Simulation summary

1. GeSi3 (P-4m2, no. 115), +3.6% biaxial strain in (110), no Poisson relaxation: PBEsol E(ε) − E(0) 31.33 meV/atom, avg. in-plane stress (+ = tension) 6.275 GPa